First-principles data

When Rb2AgInCl6 double perovskite is calculated with r2SCAN+rVV10, the electron occupation of the 4p subshell per rubidium atom is 6.0, the band center ε_4p − E_VBM of occupied Rb states is -9.79 eV, the electron occupation of the 4d subshell per silver atom is 9.9, the band center ε_4d − E_VBM of occupied Ag states is -2.00 eV, the electron occupation of the 5s subshell per indium atom is 0.8 and the band center ε_5s − E_VBM of occupied In states is -7.31 eV.

When a-Si20Sr10.9B9.6Mg3O32.8N23.7 is calculated with r2SCAN+rVV10 (remark: a learned potential made the glass), the avg. bond length is 2.030 angstrom and the energy of formation from the elements is -2.202 eV atom⁻¹.

We ran r2SCAN on tetragonal LaSc3Zn2 [P4/mmm, tetragonal] and found that its magnetization M is 0.0 μB per atom.

When C on O's site next to Ti on Hf's site in monoclinic HfO2 [P21/c] is calculated with r2SCAN (remark: C_O–Ti_Hf(+6) may not be converged; the host may rearrange around C_O(+6); C_O(+6) may not be converged), the binding energy Eb (positive means attraction) for C_O^6+ + Ti_Hf^0 → (C_O–Ti_Hf)^6+ is 0.78 eV.

We ran rVV10 on 1T-TaTe2 [P-3m1] (remark: without LO-TO splitting) and found that its highest-frequency Γ mode without LO–TO splitting is 202 cm-1.

When AgScS2 [R3m] is calculated with r2SCAN, the B/G is 3.31, the longitudinal elastic wave velocity (vl) is 4.87 km/s, the transverse speed of sound is 2.26 km/s, the mean sound speed is 2.55 km/s, the θD is 275 K and the lower limit of lattice thermal conductivity is 0.69 W/m·K.

We ran r2SCAN shifted to the HSE06 gap on FeAsP [P21/c] and found that its RI (long-wavelength limit) is 3.95, its electronic contribution to the dielectric constant is 15.6, its index of refraction n for 589 nm light is 4.79, its optical anisotropy Δn in the long-wavelength limit is 0.264, its birefringence value (Δn) at λ = 589 nm is 0.793 and its optical absorption edge at 1 μm⁻¹ (direct transitions only) is 1.86 eV.

We ran PBEsol on tetragonal MnCo5Sb [P4/mmm, tetragonal] and found that its volumetric mass density is 9.212 g cm⁻³, its average distance from each atom to its closest neighbor is 2.409 angstrom, its unit cell dimension a is 3.470 angstrom, its c lattice constant is 7.058 angstrom and its ⟨d⟩ from the Sb site to its 8 NNs is 2.570 angstrom.

We ran r2SCAN on orthorhombic Y6InS4 [Cmcm, orthorhombic] and found that its electron occupation of the 4d subshell per yttrium atom is 2.1, its band center ε_4d − EF of occupied Y states is -3.02 eV, its electron occupation of the 5s subshell per indium atom is 1.2, its band center ε_5s − EF of occupied In states is -5.65 eV, its electron occupation of the 5p subshell per indium atom is 2.6 and its band center ε_5p − EF of occupied In states is -1.65 eV.

When GaSiO3 [P-31m] (+2.25% shear strain between [1-100] and [0001]) is calculated with LAK (remark: doubtful: the cell may not be fully relaxed), the directionally averaged hole effective mass (harmonic mean) is 0.615 m₀, the energy relative to the unstrained structure is 0.575 meV per atom and the shearing stress is 0.872 GPa.

We ran r2SCAN+rVV10 on cubic ruthenium aluminide (100) with an orthorhombic strontium zirconate (010) overlayer (remark: this method missed its lab check) and found that its out-of-plane high-frequency dielectric constant of the film is 4.25.

We ran r2SCAN+U on orthorhombic AgCuF3 [Pbam, orthorhombic] and found that its maximum local spin magnetic moment μ_spin within a sphere is 0.79 μB and its total energy of the lowest non-AM ordering minus that of the lowest AM ordering is -25 meV per magnetic atom.